DFT results

crystal  space group  lab value  theory  result
half-Heusler ScNiSb  -  -  DFT-r2SCAN  largest linear electro-optic coefficient 1.55 pm/V; largest product of the cubed refractive index and the Pockels coefficient 105 pm/V; largest electro-optic n³r normalised to the permittivity along the field 5.09 pm/V; refractive index (RI) 4.076
strontium dithionate  R3  -  r2SCAN and r2SCAN+rVV10  largest linear electro-optic coefficient 2.51 pm/V; largest product of the cubed refractive index and the Pockels coefficient 8.11 pm/V; largest electro-optic n³r normalised to the permittivity along the field 2.11 pm/V
AgAlTeSe  Cc  -  r2SCAN and r2SCAN+rVV10  largest linear electro-optic coefficient 4.58 pm/V; largest product of the cubed refractive index and the Pockels coefficient 84.9 pm/V; largest electro-optic n³r normalised to the permittivity along the field 9.21 pm/V
InAl₃Te₄  P6₃mc  -  r2SCAN and r2SCAN+rVV10  largest linear electro-optic coefficient 1.79 pm/V; largest product of the cubed refractive index and the Pockels coefficient 28.0 pm/V; largest electro-optic n³r normalised to the permittivity along the field 4.25 pm/V
MgCdTe₂  Pm  -  r2SCAN and r2SCAN+rVV10  largest linear electro-optic coefficient 4.13 pm/V; largest product of the cubed refractive index and the Pockels coefficient 59.1 pm/V; largest electro-optic n³r normalised to the permittivity along the field 7.21 pm/V
Zr₂RuPdSb₂  I4̄2d  -  DFT-r2SCAN  largest linear electro-optic coefficient 0.90 pm/V; largest product of the cubed refractive index and the Pockels coefficient 60.2 pm/V; largest electro-optic n³r normalised to the permittivity along the field 2.42 pm/V
BaAg₂SnTeS₃  P1  -  r2SCAN and r2SCAN+rVV10  largest linear electro-optic coefficient 22.4 pm/V; largest product of the cubed refractive index and the Pockels coefficient 371 pm/V; largest electro-optic n³r normalised to the permittivity along the field 17.8 pm/V
tin monosulfide  Cmc2₁  -  r2SCAN and r2SCAN+rVV10  largest linear electro-optic coefficient 16.2 pm/V; largest product of the cubed refractive index and the Pockels coefficient 696 pm/V; largest electro-optic n³r normalised to the permittivity along the field 21.3 pm/V
Cs₃As₂Cl₉  P3̄m1  -  r2SCAN+rVV10  largest linear electro-optic coefficient 0.00 pm/V; largest product of the cubed refractive index and the Pockels coefficient 0.00 pm/V; largest electro-optic n³r normalised to the permittivity along the field 0.00 pm/V
sodium bromate  P2₁3  refractive index 1.6168 (cubic, at 589 nm)  DFT-r2SCAN  largest linear electro-optic coefficient 1.35 pm/V; largest product of the cubed refractive index and the Pockels coefficient 5.88 pm/V; largest electro-optic n³r normalised to the permittivity along the field 1.01 pm/V; refractive index (RI) 1.634
cesium octahydrotriborate  Cmcm  -  DFT-r2SCAN  largest linear electro-optic coefficient 0.00 pm/V; largest product of the cubed refractive index and the Pockels coefficient 0.00 pm/V; largest electro-optic n³r normalised to the permittivity along the field 0.00 pm/V
ZnGaAlTe₄  I4̄  -  r2SCAN and r2SCAN+rVV10  largest linear electro-optic coefficient 5.11 pm/V; largest product of the cubed refractive index and the Pockels coefficient 122 pm/V; largest electro-optic n³r normalised to the permittivity along the field 11.4 pm/V
CdAl₄As₄Se  R3m  -  DFT-r2SCAN  largest linear electro-optic coefficient 1.74 pm/V; largest product of the cubed refractive index and the Pockels coefficient 39.9 pm/V; largest electro-optic n³r normalised to the permittivity along the field 3.79 pm/V
huntite-type yttrium gallium borate  R32  -  DFT-r2SCAN  largest linear electro-optic coefficient 1.25 pm/V; largest product of the cubed refractive index and the Pockels coefficient 7.92 pm/V; largest electro-optic n³r normalised to the permittivity along the field 0.72 pm/V
SrLaAlO4  I4mm  -  DFT-r2SCAN  largest linear electro-optic coefficient 4.26 pm/V; largest product of the cubed refractive index and the Pockels coefficient 34.8 pm/V; largest electro-optic n³r normalised to the permittivity along the field 1.91 pm/V
Zr₂Pt₂GaBi  I4̄2d  -  DFT-r2SCAN  largest linear electro-optic coefficient 1.80 pm/V; largest product of the cubed refractive index and the Pockels coefficient 134 pm/V; largest electro-optic n³r normalised to the permittivity along the field 6.13 pm/V
Cu₂SiSe₂S  Cmc2₁  -  DFT-r2SCAN  largest linear electro-optic coefficient 2.08 pm/V; largest product of the cubed refractive index and the Pockels coefficient 59.1 pm/V; largest electro-optic n³r normalised to the permittivity along the field 5.55 pm/V
BaAlSi5O2N7  P1  -  DFT-r2SCAN  largest linear electro-optic coefficient 3.49 pm/V; largest product of the cubed refractive index and the Pockels coefficient 25.1 pm/V; largest electro-optic n³r normalised to the permittivity along the field 2.00 pm/V
Rb₂TeSe₂  Cmc2₁  -  r2SCAN and r2SCAN+rVV10  largest linear electro-optic coefficient 54.9 pm/V; largest product of the cubed refractive index and the Pockels coefficient 1180 pm/V; largest electro-optic n³r normalised to the permittivity along the field 101 pm/V
AgCu2VSe4  P-42m  -  DFT-r2SCAN  largest linear electro-optic coefficient 0.25 pm/V; largest product of the cubed refractive index and the Pockels coefficient 4.95 pm/V; largest electro-optic n³r normalised to the permittivity along the field 0.70 pm/V
Lu2MoO6  I-42m  -  DFT-r2SCAN  largest linear electro-optic coefficient 0.63 pm/V; largest product of the cubed refractive index and the Pockels coefficient 5.12 pm/V; largest electro-optic n³r normalised to the permittivity along the field 0.57 pm/V
Ca₂BiO₂(AsO₄)  Cmc2₁  -  DFT-r2SCAN  largest linear electro-optic coefficient 1.21 pm/V; largest product of the cubed refractive index and the Pockels coefficient 7.46 pm/V; largest electro-optic n³r normalised to the permittivity along the field 0.50 pm/V
Y6MgSi2S14  P3  -  DFT-r2SCAN  largest linear electro-optic coefficient 1.38 pm/V; largest product of the cubed refractive index and the Pockels coefficient 22.5 pm/V; largest electro-optic n³r normalised to the permittivity along the field 1.17 pm/V
rubidium pentasulfide  P2₁2₁2₁  -  r2SCAN and r2SCAN+rVV10  largest linear electro-optic coefficient 1.45 pm/V; largest product of the cubed refractive index and the Pockels coefficient 10.6 pm/V; largest electro-optic n³r normalised to the permittivity along the field 1.61 pm/V